Simulation summary

Formula	Symmetry	Method	Result
tetragonal NbO4W	I4_1md, tetragonal	r2SCAN meta-GGA	cell volume V 274.3 Å³; number of atoms in the cell 24; volume per atom 11.43 Å³
monoclinic HfO8TiVW	P2, monoclinic	SevenNet-l3i5 (machine-learned potential)	cell volume V (Z = 1) 155.6 Å³